| formula | space group | theory | result |
|---|---|---|---|
| MoSi2-type PdTi2 | - | revPBE | unit cell volume 98.94 Å³; number of formula units Z 2 |
| L12 TiPd3 | Pm-3m | DFT-LDA | unit cell volume (4 atoms) 56.33 Å³; volume per atom 14.08 Å³ |